Calculated properties

At the r2SCAN level, Mg₅Zr₃ (space group P4/mmm) shows an interband ε2 (3 eV) of 7.4 and an interband ε2 (5 eV) of 4.0.
According to r2SCAN+rVV10, PuSeBr (space group Pmmn) has an electron mass (along b) of 3.1 m_e and an electron mass (along a) of 8.8 m_e.